Task: estimate the r²SCAN+U result for BaCe$_{2}$O$_{4}$ (Pnma, No. 62) (evaluated at temperature T = 300 K).
Answer: frequency below which heat is carried (50%) 51 cm-1 and frequency below which heat is carried (90%) 127 cm-1

Q: What does r²SCAN+rVV10 give for amorphous Ga62In38 oxide (remark: a learned potential made the glass)?
A: The Cahill-Pohl minimum thermal conductivity at 300 K is 0.97 W/(m K), the Cahill-Pohl minimum thermal conductivity at high temperature is 1.1 W/(m K), the longitudinal speed of sound is 5.24 km/s and the transverse speed of sound is 2.67 km/s.

Q: What does DFT-HSE06 give for Cu$_{2}$In$_{3}$Bi$_{2}$ (C2/m, No. 12)?
A: The density of states within about 0.2 eV of the Fermi level is 0.326 states/eV per atom.

Q: What does r²SCAN+rVV10 give for SrCaCdP$_{2}$ (Cmc2$_{1}$, No. 36)?
A: The rms displacement along one axis at 298 K (Sr) is 0.108 Å, the rms displacement along one axis at 298 K (Ca) is 0.096 Å, the rms displacement along one axis at 298 K (Cd) is 0.098 Å and the rms displacement along one axis at 298 K (P) is 0.094 Å.